Computed values

crystal	symmetry	system	method	result
ZrTi2Se6	P-3m1	-3.6% uniaxial strain along [1-100], other dimensions held	r²SCAN+D3(BJ)	softest optical mode frequency at q = 0 (negative if unstable) 25.28 1/cm
cubic cadmium sulfide (111)A grown on TlErS2(0001)	-	-	r²SCAN+rVV10	work per unit area to separate the interface into two free surfaces 0.326 J/m²; shortest interatomic distance across the interface 3.36 Å
Cm4SiS3	I4/mmm	-	r2SCAN	DFT+SOC formation energy -1.809 eV per atom; Fermi-level density of states g(EF) in the presence of SOC 0.37 per eV per atom
C14H14CdN2O5	P-1	-	r²SCAN+rVV10	elastic constant C45 4.4 GPa; elastic constant C46 -3.9 GPa; elastic constant C56 -1.7 GPa